formula & symmetry & system & theory & result \\
\hline
B2 TiFe & - & - & r²SCAN & density of electronic states g(E) within roughly 0.2 eV on either side of the Fermi level 0.186 states/eV per atom; avg. Fermi velocity v_F 5.906 10⁵ m/s \\
RuCu2 & I4/mmm & on the lattice of RuAl2 & GGA-PBEsol & density of electronic states g(E) within roughly 0.2 eV on either side of the Fermi level 1.194 states/eV per atom; avg. Fermi velocity v_F 2.761 10⁵ m/s; degree of spin polarisation around E_F -32.08 %; maximum site-projected spin moment 1.130 Bohr magnetons \\
AuBiIn & F4̄3m & - & GGA-PBEsol & density of electronic states g(E) within roughly 0.2 eV on either side of the Fermi level 0.601 states/eV per atom; avg. Fermi velocity v_F 8.059 10⁵ m/s; elastic constant C11 93.69 GPa; elastic constant C12 63.54 GPa; elastic constant C44 -3.27 GPa \\
C15 ZrMo₂ & - & - & vdW-DF-C09 & density of electronic states g(E) within roughly 0.2 eV on either side of the Fermi level 0.551 states/eV per atom \\